First-principles data

Sr on Hf's site next to Y on Hf's site in monoclinic HfO2 (space group P21/c) was studied in r2SCAN, where its complex binding energy for (Sr$_{Hf}$–Y$_{Hf}$) (q = -3) from Sr$_{Hf}$ (q = -2) + Y$_{Hf}$ (q = -1) (> 0 is attractive) equals -0.34 eV.

Ga$_3$Am(BO$_3$)$_4$ (space group C2) was studied in r2SCAN, where its electron DOS mass m$_{de}$ equals 12 m_e, its conduction-band effective DOS at 300 K equals 1e+21 cm⁻³, its splitting between the lowest CB and the next like-spin CB equals 2.87 eV, its energy of the opposite-spin conduction band minimum above the CBM equals 2.56 eV, its valence-band density-of-states effective mass equals 17 m_e and its 300 K effective density of valence-band states N$_V$ equals 1.8e+21 cm⁻³.